Task: estimate the DFT-r2SCAN result for HoLuS3 (space group #155).
Answer: unit cell volume (hexagonal axes, Z = 6) 730.8 Å³ and volume per atom 24.36 Å³

Q: What does r²SCAN+D3(BJ) give for SiN2 (space group Pa-3)?
A: The unit cell volume (12 atoms) is 86.73 Å³.

Task: estimate the DFT-PBEsol result for AgAlSeTe (space group #9).
Answer: unit cell volume (Z = 4) 429.4 Å³ and volume per atom 26.83 Å³

Q: What does PBEsol+D3 give for LiAsBr4 (space group #12)?
A: The unit cell volume (12 atoms) is 300.7 Å³.

Task: estimate the PET-OMAD-S (machine-learned potential) result for VS (space group P-6m2).
Answer: unit cell volume 25.40 Å³ and number of formula units Z 1

Q: What does PBE+U give for AgMnV2O6 (space group #63)?
A: The unit cell volume is 428.4 Å³, the number of formula units Z is 4 and the volume per atom is 10.71 Å³.

Task: estimate the r²SCAN+U result for CuF (space group Cmcm).
Answer: unit cell volume (Z = 4) 97.20 Å³ and volume per atom 12.15 Å³

Q: What does r²SCAN+rVV10 give for YHg2Te (space group Cmcm)?
A: The unit cell volume is 414.7 Å³ and the number of atoms in the cell is 16.

Q: What does DFT-r2SCAN give for La2Cu4AgAl3 (space group #115)?
A: The unit cell volume is 190.0 Å³, the number of formula units Z is 1 and the volume per atom is 19.00 Å³.

Task: estimate the mBEEF result for MgLu2HfO6 (space group #146).
Answer: unit cell volume (hexagonal axes) 371.8 Å³ and number of formula units Z 3

Q: What does SevenNet-0 (machine-learned potential) give for BeHg3Te4 (space group #115)?
A: The unit cell volume (8 atoms) is 260.8 Å³ and the volume per atom is 32.60 Å³.

Q: What does PBE+U give for ordered GdPd3Ga1.5Al7.5 (space group #155)?
A: The unit cell volume (hexagonal axes, 78 atoms) is 1402 Å³.